{"compound": "Al6 Ga6 Li1 Nd4", "space_group": "Im-3m", "method": "a learned potential, at 300 K with vibrations, on a structure that the potential relaxed and DFT didn't", "V(300 K) from an ML potential including phonons [Å³ per atom]": 20.03}